Calculated properties

compound; space group; functional; result
ZrSe2I2; C2/m, monoclinic; MACE-MPA-0+D3(BJ) (machine-learned potential); "unit cell volume 623.5 Å³; number of formula units Z 4; volume per atom 31.17 Å³"
In7Re(BO3)8; P-1; r2SCAN; "cell volume 416.0 Å³; number of atoms in the cell 40"